Computed values

Ra2AmF8 (radium americium fluoride) [C2/m]
functional: DFT (r2SCAN)
mean Bader charge (Ra): 1.77 e
mean Bader charge (Am): 2.69 e
mean Bader charge (F): -0.78 e

Ba5As4 (barium arsenide) [Cmce]
functional: hybrid DFT (HSE06)
electronic permittivity: 8.31
refractive index: 2.88
birefringence: 0.041
reflectance below the gap: 0.235
electronic polarisability: 52.5 Å³ per formula unit

Pd6Au5As (palladium gold arsenide) [Immm]
functional: DFT (r2SCAN)
states at the Fermi level per eV per atom of its element (Pd 4d): 0.25
states at the Fermi level per eV per atom of its element (Au 5d): 0.091
states at the Fermi level per eV per atom of its element (As 4s): 0.073
states at the Fermi level per eV per atom of its element (As 4p): 0.43

Tb2ReC2 (terbium rhenium carbide) [Pnma]
functional: DFT (r2SCAN)
states at the Fermi level per eV per atom of its element (Tb 5d): 0.43
states at the Fermi level per eV per atom of its element (Re 5d): 0.48
states at the Fermi level per eV per atom of its element (C 2p): 0.13

CaCr2Al10 intermetallic [P4/nmm], (210) facet, top layer Al (out of 4 Al), then Cr (out of CrAl), Al (out of CrAl), 3 Al (out of 4 Al) and 2 Al
functional: DFT (r2SCAN)
tensile surface stress averaged over directions: 0.7 N/m

Tl2AgIrCl6 (thallium silver iridium chloride) [P-3m1]
functional: DFT (r2SCAN)
remark: without LO-TO splitting
top optical phonon: 316 cm⁻¹

Y3Pd8In intermetallic [R3m]
functional: DFT (r2SCAN)
unscreened plasma energy of free electrons: 3.04 eV
least unscreened plasma energy over polarisations: 2.64 eV
lowest plasmon: 9.61 eV
plasmonic quality −ε1/ε2 at 633 nm: 0.05
sunlight absorbed by an opaque piece: 41 %
daylight through a 10 nm film: 22 %

La2(SeO3)3 [Pnma]
functional: r²SCAN+SOC
r2SCAN gap with the coupling: 4.05 eV

alpha-calcium pentafluoroaluminate, (11-2) facet, top layer F, then F and F, from the bulk band edges
functional: hybrid DFT (HSE06)
surface electron affinity: 0.88 eV

YTeBr [Pmmn]
functional: DFT (LDA)
hole mass (harmonic mean over directions): 0.415 m_e
shear modulus (Hill average): 10.28 GPa
Young's modulus (Hill average): 27.43 GPa
Poisson's ratio (Hill average): 0.334

YSn4 [Imma]
functional: DFT (r2SCAN)
mean Bader charge (Y): 1.54 e
mean Bader charge (Sn): -0.39 e

Si53C47 glass (ρ = 2.259 g/cm³)
functional: r²SCAN+rVV10
remark: a learned potential made the glass; this method failed its lab check; its conductivities tend to be low
Allen-Feldman thermal conductivity (600 K): 1.09 W/(m K)